{"compound": "orthorhombic LuNiAl4", "space_group": "Cmcm", "method": "r²SCAN", "bulk resistivity times mean free path along the axis where the product is largest [×10⁻¹⁶ Ω m²]": 36.4}
{"compound": "tetragonal Ni6PdPt", "space_group": "P4/mmm", "method": "r²SCAN", "shortest Ni–Ni bond length [Å]": 2.56, "nearest-neighbour Ni–Pd distance [Å]": 2.56, "nearest-neighbour Ni–Pt distance [Å]": 2.56}